First-principles data

1. berndtite (tin disulfide) (P3̄m1): DFT (r2SCAN) unit cell volume (Z = 1) 73.32 Å³